Compound	Space group	Theory	Result
PuPaNaS4	Imma, no. 74	r²SCAN+rVV10	field gradient Vzz (Na) -0.122 ×10²¹ V/m²; field gradient's asymmetry (Na) 0.62; quadrupole coupling size (Na) 0.307 MHz; highest NQR line (Na) 0.163 MHz
CoPdSe4	P2/m	r²SCAN+rVV10	field gradient Vzz (Co) 2.18 ×10²¹ V/m²; field gradient's asymmetry (Co) 0.65; quadrupole coupling size (Co) 22.1 MHz; highest NQR line (Co) 4.53 MHz
FeCoGa2	I4/mmm	DFT-r2SCAN	field gradient Vzz (Ga) -2.74 ×10²¹ V/m²; field gradient's asymmetry (Ga) 0.00; quadrupole coupling size (Ga) 11.3 MHz; highest NQR line (Ga) 5.67 MHz
RbO2	Immm, no. 71	DFT-r2SCAN	field gradient Vzz (Rb) 2.00 ×10²¹ V/m²; field gradient's asymmetry (Rb) 0.01; quadrupole coupling size (Rb) 6.46 MHz; highest NQR line (Rb) 3.23 MHz; field gradient Vzz (O) -24.2 ×10²¹ V/m²; field gradient's asymmetry (O) 0.89
ordered LiBr0.75Cl0.25	Pmn21, no. 31	DFT-r2SCAN	field gradient Vzz (Cl) -0.25 ×10²¹ V/m²; field gradient's asymmetry (Cl) 0.64; quadrupole coupling size (Cl) 0.496 MHz; highest NQR line (Cl) 0.264 MHz
PdRhLa3	P21/c, no. 14	DFT-r2SCAN	field gradient Vzz (Rh) -7.03 ×10²¹ V/m²; field gradient's asymmetry (Rh) 0.74; field gradient Vzz (Pd) 7.99 ×10²¹ V/m²; field gradient's asymmetry (Pd) 0.92; quadrupole coupling size (Pd) 128 MHz; highest NQR line (Pd) 34.2 MHz
CuGe3P4	Pmn21	DFT-r2SCAN	field gradient Vzz (Cu) -1.75 ×10²¹ V/m²; field gradient's asymmetry (Cu) 0.20; quadrupole coupling size (Cu) 9.33 MHz; highest NQR line (Cu) 4.69 MHz
Ca2Ba3Si2N6	C2/c, no. 15	DFT-r2SCAN	field gradient Vzz (Ca) 5.30 ×10²¹ V/m²; field gradient's asymmetry (Ca) 0.45; quadrupole coupling size (Ca) 5.23 MHz; highest NQR line (Ca) 1.10 MHz; field gradient Vzz (Si) 2.97 ×10²¹ V/m²; field gradient's asymmetry (Si) 0.43
YSc2AlO	P4/mmm	DFT-r2SCAN	field gradient Vzz (Al) 0.76 ×10²¹ V/m²; field gradient's asymmetry (Al) 0.00; quadrupole coupling size (Al) 2.70 MHz; highest NQR line (Al) 0.809 MHz; field gradient Vzz (O) -0.50 ×10²¹ V/m²; field gradient's asymmetry (O) 0.00
Sc6CaSe8	Fm-3m, no. 225	DFT-r2SCAN	field gradient Vzz (Ca) 0.00 ×10²¹ V/m²; field gradient Vzz (Sc) -0.31 ×10²¹ V/m²; field gradient's asymmetry (Sc) 0.06; quadrupole coupling size (Sc) 1.67 MHz; highest NQR line (Sc) 0.358 MHz
Rh2YCa	P4/mmm, no. 123	DFT-r2SCAN	field gradient Vzz (Rh) -2.70 ×10²¹ V/m²; field gradient's asymmetry (Rh) 0.84
InPd8Ba3	R3m, no. 160	DFT-r2SCAN	field gradient Vzz (In) -1.40 ×10²¹ V/m²; field gradient's asymmetry (In) 0.00; quadrupole coupling size (In) 26.2 MHz; highest NQR line (In) 4.36 MHz
Ru4HoB4	I41/acd, no. 142	DFT-r2SCAN	field gradient Vzz (Ru) -5.68 ×10²¹ V/m²; field gradient's asymmetry (Ru) 0.87; quadrupole coupling size (Ru) 63.2 MHz; highest NQR line (Ru) 17.1 MHz; field gradient Vzz (B) 0.43 ×10²¹ V/m²; field gradient's asymmetry (B) 0.81
Mg2SrRb3F9	P-3m1, no. 164	DFT-r2SCAN	field gradient Vzz (Sr) -3.96 ×10²¹ V/m²; field gradient's asymmetry (Sr) 0.00; quadrupole coupling size (Sr) 29.2 MHz; highest NQR line (Sr) 4.86 MHz; field gradient Vzz (Mg) 0.135 ×10²¹ V/m²; field gradient's asymmetry (Mg) 0.00
Ir5Hf4Ca	P4/mmm, no. 123	DFT-r2SCAN	field gradient Vzz (Ca) -2.79 ×10²¹ V/m²; field gradient's asymmetry (Ca) 0.00; quadrupole coupling size (Ca) 2.75 MHz; highest NQR line (Ca) 0.590 MHz
MgYBa2Te5	Cmc21, no. 36	r²SCAN+rVV10	field gradient Vzz (Y) 2.14 ×10²¹ V/m²; field gradient's asymmetry (Y) 0.90; field gradient Vzz (Mg) 1.34 ×10²¹ V/m²; field gradient's asymmetry (Mg) 0.11; quadrupole coupling size (Mg) 6.44 MHz; highest NQR line (Mg) 1.93 MHz
In2AgSbTe2	I-4m2, no. 119	r²SCAN+rVV10	field gradient Vzz (Ag) -1.56 ×10²¹ V/m²; field gradient's asymmetry (Ag) 0.00; field gradient Vzz (In) -3.85 ×10²¹ V/m²; field gradient's asymmetry (In) 0.73; quadrupole coupling size (In) 71.8 MHz; highest NQR line (In) 11.4 MHz
Al2Pd5Fe	Pbam, no. 55	DFT-r2SCAN	field gradient Vzz (Fe) 2.53 ×10²¹ V/m²; field gradient's asymmetry (Fe) 0.86; field gradient Vzz (Al) 0.67 ×10²¹ V/m²; field gradient's asymmetry (Al) 0.20; quadrupole coupling size (Al) 2.39 MHz; highest NQR line (Al) 0.712 MHz
YSe2S	Cmcm	r²SCAN+rVV10	field gradient Vzz (Y) 1.36 ×10²¹ V/m²; field gradient's asymmetry (Y) 0.00; field gradient Vzz (S) -2.81 ×10²¹ V/m²; field gradient's asymmetry (S) 0.03; quadrupole coupling size (S) 4.72 MHz; highest NQR line (S) 2.36 MHz
ordered Rb0.25Li0.75HgBr3	R32, no. 155	r²SCAN+rVV10	field gradient Vzz (Rb) 1.79 ×10²¹ V/m²; field gradient's asymmetry (Rb) 0.00; quadrupole coupling size (Rb) 5.78 MHz; highest NQR line (Rb) 2.89 MHz; field gradient Vzz (Li) 0.012 ×10²¹ V/m²
CaH4P2O8	P-1, no. 2	DFT-r2SCAN	field gradient Vzz (Ca) -2.57 ×10²¹ V/m²; field gradient's asymmetry (Ca) 0.69; quadrupole coupling size (Ca) 2.54 MHz; highest NQR line (Ca) 0.516 MHz
ordered Cu3Ga0.75Al0.25	P4/mmm, no. 123	DFT-r2SCAN	field gradient Vzz (Al) 0.01 ×10²¹ V/m²
ordered Ba0.5Ca0.5Sn2	F-43m, no. 216	DFT-r2SCAN	field gradient Vzz (Ba) 0.00 ×10²¹ V/m²; field gradient Vzz (Ca) 0.00 ×10²¹ V/m²; field gradient Vzz (Sn) 10.1 ×10²¹ V/m²; field gradient's asymmetry (Sn) 0.00
Pb2HgO2Cl2	C2/m	r²SCAN+rVV10	field gradient Vzz (Pb) 28.7 ×10²¹ V/m²; field gradient's asymmetry (Pb) 0.84; field gradient Vzz (O) 7.67 ×10²¹ V/m²; field gradient's asymmetry (O) 0.07; quadrupole coupling size (O) 4.75 MHz; highest NQR line (O) 1.42 MHz
AuRhNiHf	Pmmm, no. 47	DFT-r2SCAN	field gradient Vzz (Ni) -2.86 ×10²¹ V/m²; field gradient's asymmetry (Ni) 0.50
CrCuBaS3	Cmcm, no. 63	DFT-r2SCAN	field gradient Vzz (Ba) 7.07 ×10²¹ V/m²; field gradient's asymmetry (Ba) 0.60; quadrupole coupling size (Ba) 40.4 MHz; highest NQR line (Ba) 21.4 MHz; field gradient Vzz (Cu) 0.68 ×10²¹ V/m²; field gradient's asymmetry (Cu) 0.73
BiY6As3P2	C2/m, no. 12	r²SCAN+rVV10	field gradient Vzz (Bi) 5.33 ×10²¹ V/m²; field gradient's asymmetry (Bi) 0.75; quadrupole coupling size (Bi) 54.4 MHz; highest NQR line (Bi) 8.65 MHz; field gradient Vzz (P) -0.31 ×10²¹ V/m²; field gradient's asymmetry (P) 0.28
Co2TiSc2	Immm, no. 71	DFT-r2SCAN	field gradient Vzz (Sc) -2.43 ×10²¹ V/m²; field gradient's asymmetry (Sc) 0.77; quadrupole coupling size (Sc) 12.9 MHz; highest NQR line (Sc) 2.59 MHz; field gradient Vzz (Ti) 4.67 ×10²¹ V/m²; field gradient's asymmetry (Ti) 0.47
LaAgTeSe	P21/c	r²SCAN+rVV10	field gradient Vzz (Ag) 3.75 ×10²¹ V/m²; field gradient's asymmetry (Ag) 0.66; field gradient Vzz (La) -6.51 ×10²¹ V/m²; field gradient's asymmetry (La) 0.76; quadrupole coupling size (La) 32.4 MHz; highest NQR line (La) 6.51 MHz
HgPb2F6	Immm, no. 71	DFT-r2SCAN	field gradient Vzz (Pb) -0.86 ×10²¹ V/m²
SnHgBaSe4	Ama2, no. 40	r²SCAN+rVV10	field gradient Vzz (Ba) 4.84 ×10²¹ V/m²; field gradient's asymmetry (Ba) 0.80; quadrupole coupling size (Ba) 27.6 MHz; highest NQR line (Ba) 15.2 MHz; field gradient Vzz (Sn) -6.68 ×10²¹ V/m²; field gradient's asymmetry (Sn) 0.44
Rh9Ti3Y3Si2	P-62m, no. 189	DFT-r2SCAN	field gradient Vzz (Y) 4.18 ×10²¹ V/m²; field gradient's asymmetry (Y) 0.06; field gradient Vzz (Ti) -1.65 ×10²¹ V/m²; field gradient's asymmetry (Ti) 0.80; quadrupole coupling size (Ti) 9.83 MHz; highest NQR line (Ti) 1.96 MHz